First-principles data

CsLiGaI$_{3}$ (space group P2$_{1}$/m, monoclinic) by r²SCAN+rVV10 -> shortest Li–I bond length 2.71 angstrom, shortest Ga–I bond length 3.09 angstrom, shortest Cs–I bond length 3.79 angstrom
C$_{20}$H$_{24}$CuN$_{2}$O$_{4}$ (space group P-1, triclinic) by HSE06 hybrid DFT -> calculated E$_{g}$^dir 3.88 eV
Rb2FeTe3O12 (space group R-3m) by HSE06 hybrid DFT -> calculated bandgap 1.36 eV
Y$_{2}$Pd$_{2}$O$_{7}$ (space group Fd-3m, cubic), at 300 K by r2SCAN meta-GGA -> 50% thermal conductivity accumulation frequency at 100 nm grain size 93 cm⁻¹, 90% thermal conductivity accumulation frequency at 100 nm grain size 258 cm⁻¹
Ti3Te5 (space group P-1) by HSE06 hybrid DFT -> largest sphere-integrated Ti moment magnitude 0.86 μB
BaCa$_{2}$Ge$_{3}$O$_{9}$ (space group P-1, triclinic) by r2SCAN meta-GGA -> n(O 2p) per atom summed over filled states 5.1, O 2p-band center vs. VBM (occupied states) -2.00 eV
ScInS3 (space group Cmc21) by r²SCAN with spin–orbit coupling -> valence-band spin splitting Δ$_{v}$ 0.00 meV, CB spin splitting 0.00 meV
Ba$_{14}$Ir$_{3}$Au$_{6}$ (space group P3m1, trigonal) by r2SCAN meta-GGA -> Bader partial charge averaged over Ba sites 1.06 e, Bader partial charge averaged over Ir sites -1.91 e, Bader partial charge averaged over Au sites -1.52 e
Cs$_{4}$Mg$_{3}$F$_{10}$ (space group Cmce, orthorhombic) by r2SCAN meta-GGA -> shortest Mg–F bond length 1.91 angstrom, shortest Cs–F bond length 2.93 angstrom
β-cobalt pyroarsenate (space group C2/m, monoclinic) by r²SCAN+U -> hole mass 2° off the ab-plane normal 6.4 m₀, hole band mass in a direction inclined at 2° to [100] 17 m₀, m*$_{h}$,b 18 m₀
Rh$_{3}$AsP (space group I2$_{1}$2$_{1}$2$_{1}$, orthorhombic) by vdW-DF-cx (remark: doubtful: it includes the strain energy of another functional's geometry) -> Rh$_{3}$P$_{2}$–Rh$_{3}$As$_{2}$ mixing energy (P-4m2 endmembers as reference) -1.788 meV/atom
CaLaPt$_{4}$In$_{2}$ (space group P-6m2, hexagonal) by r2SCAN meta-GGA -> n(In 5s) per atom summed over filled states 1.3, centre of gravity of the occupied In 5s states with respect to the Fermi energy -6.08 eV, n(In 5p) per atom summed over filled states 2.1, centre of gravity of the occupied In 5p states with respect to the Fermi energy -3.43 eV
RbGaCr$_{2}$O$_{8}$ (space group C2/m, monoclinic), niobium-for-chromium substitution (Nb$_{Cr}$), 1 in 6 by DSH -> calculated energy gap between occupied and unoccupied states 4.795 eV, total spin moment m$_{s}$ of the cell 1 μB, maximum atom-resolved spin moment 0.855 μB
AuCd$_{2}$AlS$_{4}$ (space group I-42m, tetragonal) by r2SCAN meta-GGA (remark: doubtful) -> orientationally averaged electronic relative permittivity ε$_{r}$,∞ 6.132, mean long-wavelength refractive index 2.476
Bi$_{15}$Po$_{2}$O$_{16}$Cl$_{15}$ (space group P4mm, tetragonal) by r²SCAN+rVV10 -> density 7.85 g/cm^3, E$_{compound}$ − E$_{competing}$ phases 37 meV/atom, cohesive energy of the solid 3.67 eV/atom
PbTc(PO$_{4}$)$_{2}$ (space group C2/m, monoclinic) by r2SCAN meta-GGA -> magnetic ordering temperature in the mean-field approximation 68 K, Curie–Weiss temperature -77 K